Calculated properties

monoclinic Sc$_{8}$CoPt$_{2}$ (C2/m) by r2SCAN -> C$_{44}$ 36.8 GPa, C$_{55}$ 31.9 GPa, C$_{66}$ 29.2 GPa, C$_{15}$ -4.2 GPa, C$_{25}$ 1.3 GPa, C$_{35}$ -6.4 GPa